{"formula": "LuInV2O8", "sg": "I-4", "xc": "PBEsol+U", "unit-cell volume [Å³]": 268.8, "number of atoms in the cell": 24}
{"formula": "YZrNbN3", "sg": "P21/m", "xc": "r²SCAN", "unit-cell volume (Z = 2) [Å³]": 149.0}
{"formula": "C4H14Br2CoN2O6", "sg": "P21/c", "xc": "HSE06", "unit-cell volume [Å³]": 688.5, "number of atoms in the cell": 58}
{"formula": "LiFeS2", "sg": "#8", "xc": "r²SCAN", "unit-cell volume [Å³]": 478.8, "number of atoms in the cell": 24, "volume per atom [Å³]": 19.95}
{"formula": "NaAlSe2", "sg": "#140", "xc": "r²SCAN", "unit-cell volume (16 atoms) [Å³]": 370.1}
{"formula": "Ta2AgB3", "sg": "#59", "xc": "r2SCAN+rVV10", "unit-cell volume [Å³]": 266.4, "number of formula units Z": 4}
{"formula": "In5AlN4P2", "sg": "#8", "xc": "PET-MAD-S 1.6 (machine-learned potential)", "unit-cell volume [Å³]": 417.6, "number of formula units Z": 2, "volume per atom [Å³]": 17.40}
{"formula": "Mg2NiPdGa4", "sg": "#38", "xc": "r²SCAN", "unit-cell volume (Z = 2) [Å³]": 257.6}
{"formula": "TaNbC2", "sg": "#187", "xc": "MACE-MPA-0 (machine-learned potential)", "unit-cell volume [Å³]": 52.24, "number of formula units Z": 1}
{"formula": "LiCa3YMg3S8", "sg": "#166", "xc": "PBEsol", "unit-cell volume (hexagonal axes, 48 atoms) [Å³]": 949.9, "volume per atom [Å³]": 19.79}
{"formula": "ZrNiGe", "sg": "#129", "xc": "r²SCAN", "unit-cell volume [Å³]": 94.70, "number of formula units Z": 2}
{"formula": "TiZr3Rh4", "sg": "#47", "xc": "PBEsol", "unit-cell volume [Å³]": 132.7, "number of formula units Z": 1}
{"formula": "CdZn7S6Te2", "sg": "#156", "xc": "PET-OMAD-S (machine-learned potential)", "unit-cell volume (16 atoms) [Å³]": 351.6}
{"formula": "Fe2Pd6Cu", "sg": "#69", "xc": "r²SCAN", "unit-cell volume [Å³]": 508.0, "number of atoms in the cell": 36, "volume per atom [Å³]": 14.11}
{"formula": "TiNbRu4Al2", "sg": "#25", "xc": "PBEsol", "unit-cell volume (Z = 1) [Å³]": 114.9}
{"formula": "ordered CaTe0.25S0.75", "sg": "#160", "xc": "r2SCAN+rVV10", "unit-cell volume (hexagonal axes, 24 atoms) [Å³]": 802.8, "volume per atom [Å³]": 33.45}